Calculated properties

With DFT (r2SCAN), we obtain for intermetallic Pd2PtCu (Cmmm, no. 65) an absorption of a small sphere in water (400 to 700 nm) of 17 μm²/μm³ and an absorption of a small sphere in water (700 to 1350 nm) of 2.8 μm²/μm³. With DFT (r2SCAN), we obtain for Ca3TaNb3N8 (calcium tantalum niobium nitride) (R-3m, no. 166) an absorption of a small sphere in water (400 to 700 nm) of 7.1 μm²/μm³ and an absorption of a small sphere in water (700 to 1350 nm) of 14 μm²/μm³. Calculations on hcp ruthenium with DFT (r2SCAN) yield an absorption of a small sphere in water (400 to 700 nm) of 5.2 μm²/μm³ and an absorption of a small sphere in water (700 to 1350 nm) of 3.0 μm²/μm³. With DFT (r2SCAN), we obtain for intermetallic La2NiPd3Ga2 (P3m1, no. 156) an absorption of a small sphere in water (400 to 700 nm) of 22 μm²/μm³ and an absorption of a small sphere in water (700 to 1350 nm) of 7.2 μm²/μm³. With DFT (r2SCAN), we obtain for intermetallic Mg6PtIn3 (Pnnm, no. 58) an absorption of a small sphere in water (400 to 700 nm) of 11 μm²/μm³ and an absorption of a small sphere in water (700 to 1350 nm) of 2.1 μm²/μm³. With DFT (r2SCAN), we obtain for intermetallic Ag5In3 (Cmmm, no. 65) an absorption of a small sphere in water (400 to 700 nm) of 12 μm²/μm³ and an absorption of a small sphere in water (700 to 1350 nm) of 1.7 μm²/μm³. With DFT (r2SCAN), we obtain for intermetallic BaTl4 (C2/m, no. 12) an absorption of a small sphere in water (400 to 700 nm) of 14 μm²/μm³ and an absorption of a small sphere in water (700 to 1350 nm) of 4.1 μm²/μm³. With DFT (r2SCAN), we obtain for Sc5NS4 (I4/m, no. 87) an absorption of a small sphere in water (400 to 700 nm) of 36 μm²/μm³ and an absorption of a small sphere in water (700 to 1350 nm) of 11 μm²/μm³. Calculations on Mg4TaNb3N8 (R-3m) with DFT (r2SCAN) yield an absorption of a small sphere in water (400 to 700 nm) of 13 μm²/μm³ and an absorption of a small sphere in water (700 to 1350 nm) of 18 μm²/μm³. With DFT (r2SCAN), we obtain for intermetallic Ru3IrGa4 (Pmmm, no. 47) an absorption of a small sphere in water (400 to 700 nm) of 17 μm²/μm³ and an absorption of a small sphere in water (700 to 1350 nm) of 11 μm²/μm³. Calculations on intermetallic ScTiCoRu (P4mm, no. 99) with DFT (r2SCAN) yield an absorption of a small sphere in water (400 to 700 nm) of 8.7 μm²/μm³ and an absorption of a small sphere in water (700 to 1350 nm) of 4.2 μm²/μm³. Calculations on RhPdAgSn (F-43m) with DFT (r2SCAN) yield an absorption of a small sphere in water (400 to 700 nm) of 23 μm²/μm³ and an absorption of a small sphere in water (700 to 1350 nm) of 7.8 μm²/μm³. With r²SCAN+rVV10, we obtain for PdSbTe4 (P2/m, no. 10) an absorption of a small sphere in water (400 to 700 nm) of 17 μm²/μm³ and an absorption of a small sphere in water (700 to 1350 nm) of 2.5 μm²/μm³. Calculations on La3Cu2Zn2As4 (lanthanum copper zinc arsenide) (P-3m1, no. 164) with DFT (r2SCAN) yield an absorption of a small sphere in water (400 to 700 nm) of 12 μm²/μm³ and an absorption of a small sphere in water (700 to 1350 nm) of 4.6 μm²/μm³. Calculations on intermetallic CaLaPdGa (Amm2, no. 38) with DFT (r2SCAN) yield an absorption of a small sphere in water (400 to 700 nm) of 28 μm²/μm³ and an absorption of a small sphere in water (700 to 1350 nm) of 6.1 μm²/μm³. With DFT (r2SCAN), we obtain for PdAg2Au (F-43m) an absorption of a small sphere in water (400 to 700 nm) of 25 μm²/μm³ and an absorption of a small sphere in water (700 to 1350 nm) of 5.4 μm²/μm³. With DFT (r2SCAN), we obtain for vanadium beryllide (I4/mmm, no. 139) an absorption of a small sphere in water (400 to 700 nm) of 14 μm²/μm³ and an absorption of a small sphere in water (700 to 1350 nm) of 6.1 μm²/μm³. With DFT (r2SCAN), we obtain for intermetallic Nb5MoRu2 (I4/mmm, no. 139) an absorption of a small sphere in water (400 to 700 nm) of 9.4 μm²/μm³ and an absorption of a small sphere in water (700 to 1350 nm) of 2.5 μm²/μm³. Calculations on intermetallic HfTa2Pd9 (I4/mmm, no. 139) with DFT (r2SCAN) yield an absorption of a small sphere in water (400 to 700 nm) of 7.3 μm²/μm³ and an absorption of a small sphere in water (700 to 1350 nm) of 3.7 μm²/μm³. Calculations on Mg4Ir2AlSi (magnesium iridium aluminum silicide) (P-6m2, no. 187) with DFT (r2SCAN) yield an absorption of a small sphere in water (400 to 700 nm) of 14 μm²/μm³ and an absorption of a small sphere in water (700 to 1350 nm) of 5.8 μm²/μm³. With DFT (r2SCAN), we obtain for La2Rh2Au3 (C2/m) an absorption of a small sphere in water (400 to 700 nm) of 13 μm²/μm³ and an absorption of a small sphere in water (700 to 1350 nm) of 5.0 μm²/μm³. With DFT (r2SCAN), we obtain for Sc3CuSi3 (scandium copper silicide) (C2/m, no. 12) an absorption of a small sphere in water (400 to 700 nm) of 14 μm²/μm³ and an absorption of a small sphere in water (700 to 1350 nm) of 7.0 μm²/μm³. With r²SCAN+rVV10, we obtain for La8Ir3PdTe4 (lanthanum iridium palladium telluride) (R-3m, no. 166) an absorption of a small sphere in water (400 to 700 nm) of 8.1 μm²/μm³ and an absorption of a small sphere in water (700 to 1350 nm) of 9.6 μm²/μm³. Calculations on Nb2V3Ga (R-3m) with DFT (r2SCAN) yield an absorption of a small sphere in water (400 to 700 nm) of 12 μm²/μm³ and an absorption of a small sphere in water (700 to 1350 nm) of 4.2 μm²/μm³. With DFT (r2SCAN), we obtain for intermetallic Pd5Ag7 (C2/m, no. 12) an absorption of a small sphere in water (400 to 700 nm) of 22 μm²/μm³ and an absorption of a small sphere in water (700 to 1350 nm) of 6.1 μm²/μm³. Calculations on Ca2CoO4 (calcium cobalt oxide) (Immm, no. 71) with r²SCAN+U yield an absorption of a small sphere in water (400 to 700 nm) of 19 μm²/μm³ and an absorption of a small sphere in water (700 to 1350 nm) of 12 μm²/μm³. With DFT (r2SCAN), we obtain for Hf3Ti2Ge3 (P63/mcm) an absorption of a small sphere in water (400 to 700 nm) of 13 μm²/μm³ and an absorption of a small sphere in water (700 to 1350 nm) of 5.0 μm²/μm³. Calculations on intermetallic Hf2PdAl3 (P63/mmc, no. 194) with DFT (r2SCAN) yield an absorption of a small sphere in water (400 to 700 nm) of 16 μm²/μm³ and an absorption of a small sphere in water (700 to 1350 nm) of 6.2 μm²/μm³. Calculations on LaRh3Ge2 (lanthanum rhodium germanide) (Imma, no. 74) with DFT (r2SCAN) yield an absorption of a small sphere in water (400 to 700 nm) of 16 μm²/μm³ and an absorption of a small sphere in water (700 to 1350 nm) of 4.3 μm²/μm³. Calculations on intermetallic WNi4Ir (F-43m, no. 216) with DFT (r2SCAN) yield an absorption of a small sphere in water (400 to 700 nm) of 9.6 μm²/μm³ and an absorption of a small sphere in water (700 to 1350 nm) of 2.5 μm²/μm³. Calculations on Ni3Te2 (nickel telluride) (R32, no. 155) with DFT (r2SCAN) yield an absorption of a small sphere in water (400 to 700 nm) of 27 μm²/μm³ and an absorption of a small sphere in water (700 to 1350 nm) of 4.7 μm²/μm³. Calculations on intermetallic In2Ga7Sn (Cmmm, no. 65) with DFT (r2SCAN) yield an absorption of a small sphere in water (400 to 700 nm) of 5.0 μm²/μm³ and an absorption of a small sphere in water (700 to 1350 nm) of 1.4 μm²/μm³.